DFT results

Al2PSb [R3m], at 2 GPa by r²SCAN → lowest zone-center optical phonon frequency (negative if imaginary) 76.78 cm^-1, average κ_L at room temperature 41.59 W/(m K), phonon thermal conductivity κ_ph in the plane normal to c at room temperature 45.85 W/(m K), c-axis component of the lattice thermal conductivity tensor at room temperature 33.08 W/(m K), isotropic average of the lattice thermal conductivity tensor at room temperature in the absence of isotopic disorder 42.67 W/(m K)